DFT-r2SCAN gives Li2Rh3B2 [Pbam] a first-neighbor distance r(Rh–B) of 2.16 Å and a nearest-neighbour Li–Li distance of 2.33 Å.
DFT-r2SCAN predicts that MoCr7 [R-3m] has a worst-axis resistivity scaling figure of merit ρ0 × λ of 49.5 ×10⁻¹⁶ Ω m².
r2SCAN+rVV10 gives orthorhombic Sr2Sn(100)/tetragonal zirconia(001) a work of separation of 0.927 J m-2, a shortest interatomic distance across the interface of 2.41 Å and an interface dipole of -1.22 eV.
r2SCAN+rVV10 gives LaY2ScBi4 [P2/m] an elastic stiffness constant C46 of 18.2 GPa.
DFT-HSE06 predicts that the (0 0 1) facet of parakeldyshite (Na2ZrSi2O7) [P-1] (NaO termination above SiO, from the bulk band edges) has a conduction band minimum below the vacuum level of -0.6 eV.
r2SCAN+rVV10 gives BaCu2BiSb [P4/nmm] a magnitude of e²qQ/h at the Bi site of 666 MHz, a highest nuclear quadrupole resonance frequency of bismuth of 111 MHz, a Sb-site Vzz of 1.55 ×10²¹ V/m², a η of the EFG at Sb of 0.00, a magnitude of e²qQ/h at the Sb site of 20.4 MHz and a highest nuclear quadrupole resonance frequency of antimony of 6.11 MHz.
DFT-HSE06 gives MnCrVO4 [Imma] an electronic dielectric constant of 4.51, an optical refractive index of 2.12, a birefringence of 0.063, a sub-bandgap reflectance of 0.129 and an electronic polarisability of 9.86 Å³ per formula unit.
DFT-r2SCAN gives Zr3Mn2Si3 [Cmcm] a DOS(EF) of 0.35 per eV per atom.
r2SCAN+rVV10 shifted to the HSE06 gap predicts that C20H32Cl9In3P4 [P1] has a RI (long-wavelength limit) of 1.74, an electronic dielectric constant of 3.03, a refractive index n (λ = 589 nm) of 1.78, a Δn (long-wavelength limit) of 0.119, an optical birefringence at 589 nm of 0.135 and a Vd of 27.
r2SCAN with HSE06 band edges gives Zr on La's site in LaLuO3 [Pnma] a zero-phonon line energy E_ZPL for capture of a hole by the defect with charge 0 of 4.79 eV, a structural relaxation energy after a defect of charge 0 captures a hole of 1.15 eV, a mean phonon energy ħω for hole capture at q = 0 of 55 meV, a lower bound on the HR factor for hole capture at charge 0 of 20.7, a classical barrier for nonradiative hole capture in charge state 0 of 2.88 eV and a vertical emission energy for radiative hole capture by the 0 state of 3.64 eV.
DFT-r2SCAN gives Sc2AlN [P63/mmc] an elastic stiffness constant C11 of 223 GPa, an elastic stiffness constant C12 of 60.8 GPa, an elastic stiffness constant C13 of 53.1 GPa, an elastic stiffness constant C33 of 240 GPa and an elastic stiffness constant C44 of 81.3 GPa.
DFT-r2SCAN gives Ba3CrO6 [Cmc21] (remark: signs depend on the cell's orientation) an electro-optical coefficient r33 of 10.7 pm/V, an electro-optical coefficient r51 of -6.35 pm/V, an electro-optical coefficient r13 of -6.23 pm/V, an electro-optical coefficient r42 of -3.37 pm/V and an electro-optical coefficient r23 of 0.54 pm/V.
DFT-r2SCAN gives PtP2O6 [Pmna] an elastic stiffness constant C44 of 15.4 GPa, an elastic stiffness constant C55 of 9.0 GPa and an elastic stiffness constant C66 of 25.4 GPa.
SevenNet-l3i5 (machine-learned potential) gives HgGeTeO6 [P312] a VRH shear modulus G of 32.32 GPa, an E_VRH of 88.12 GPa, an elastic tensor component C11 of 225.4 GPa, an elastic tensor component C12 of 117.8 GPa, an elastic tensor component C13 of 59.22 GPa and an elastic tensor component C33 of 120.2 GPa.
DFT-r2SCAN gives Y4NiAg3 [P4/mmm] a mean Bader basin volume V_Bader of Y of 16.8 Å³, a mean Bader basin volume V_Bader of Ni of 25.2 Å³ and a mean Bader basin volume V_Bader of Ag of 29.4 Å³.
r2SCAN+U gives Sr2CoO4 [I4/mmm] a strontium 4d density of states at the Fermi energy per eV per strontium atom of 0.008, a cobalt 3d density of states at the Fermi energy per eV per cobalt atom of 0.14 and an oxygen 2p density of states at the Fermi energy per eV per oxygen atom of 0.11.